Calculated properties

| compound | symmetry | system | functional | remark | result |
|---|---|---|---|---|---|
| Sc2Ir3Ge | R-3m | - | r2SCAN | - | stiffness matrix element C11 355 GPa; stiffness matrix element C12 119 GPa; stiffness matrix element C13 133 GPa; stiffness matrix element C33 361 GPa; stiffness matrix element C44 55.5 GPa; stiffness matrix element C14 13.2 GPa |
| MnRh5Cu2 | I4/mmm | - | HSE06 | - | density of states N(E) averaged over approximately E_F ± 0.4 eV 0.703 states/eV per atom; DOS spin polarization near E_F 26.21 %; maximum site-projected spin moment 4.206 μ_B |
| Nd2W2O7(TeO3)2 | P-1 | - | r2SCAN | - | effective mass of electrons 4.60 m_0 |
| amorphous Si52Ca29P11B8 oxide | - | - | r2SCAN+rVV10 | a learned potential made the glass | Cahill–Pohl κ_min at room temperature 0.96 W/(m·K); high-T Cahill-Watson-Pohl minimum thermal conductivity 1.1 W/(m·K); longitudinal speed of sound 5.17 km s⁻¹; shear wave velocity 2.99 km s⁻¹ |
| Li2MgZnAs2 | P-4m2 | - | r2SCAN | - | r2SCAN-calculated gap in the absence of spin-orbit effects 1.58 eV |
| Mg3Nb6O11(0001)/AlInN2(100) [wurtzite (11-20)] | - | - | r2SCAN+rVV10 with HSE06 band edges | - | VBM of Mg3Nb6O11 relative to AlInN2 1.76 eV; CBM of Mg3Nb6O11 relative to AlInN2 0.43 eV |
| Sc12Cu5Bi | Immm | - | r2SCAN | - | nearest-neighbour Cu–Cu distance 2.37 Å; minimum Sc–Cu interatomic distance 2.54 Å; minimum Sc–Bi interatomic distance 3.18 Å |
| CuHgZnBeAlTe5 | C2 | (0 1 0) surface | r2SCAN+rVV10 | - | surface formation energy 0.48 J/m² |
| CuNiF4 | Cmmm | - | r2SCAN+U | - | energy above the ground-state hull 18 meV atom⁻¹; density ρ 4.93 g/cm^3 |
| tetragonal PbTiO3(100)/SnSe2(0001) | - | - | r2SCAN+rVV10 with HSE06 band edges | - | VBM of PbTiO3 relative to SnSe2 0.44 eV; CBM of PbTiO3 relative to SnSe2 2.03 eV |
| Ca2Pt2Zn | Immm | - | r2SCAN+rVV10 | - | average volume per atom 20.6 Å³/atom |
| Cd2Hg2S3Se | Amm2 | - | Stillinger-Weber (force field) | - | average volume per atom 25.7 Å³/atom |
| KH3P2O6 | P21/c | - | r2SCAN | - | incompressibility 26 GPa |
| TiPoO4 | Pnna | - | r2SCANh, of the electrons alone, at long wavelengths | - | double refraction 0.271; refractive index 2.494 |
| ordered zinc-blende Si0.5Ge0.5 | - | La_{i} diffusion, q=+3 | RPA+ on r2SCAN's orbitals | In r2SCAN, at the highest saddle, a mostly empty level lies below the host's valence edge, so the defect may not quite hold this charge there; At the highest saddle the closed shell isn't the lowest electronic state; r2SCAN's gap at that k-point is only 0.20 eV in one structure, and the RPA is unsure at small gaps | migration energy barrier for 3D percolation 1.11 eV |
| Ba3In/Al2O3 | - | - | r2SCAN with HSE06 band edges | a learned potential made the glass; doubtful | E_F − E_v at the interface 5.135 eV |